DFT results

r2SCAN meta-GGA gives Ca3 S2 Sr1 Te2 (Cmmm) (+0.75% biaxial strain parallel to (001)) a longest Sr–X distance (X = first-shell neighbor) of 3.194 Å and a strain along the (001) plane normal of -0.436 %.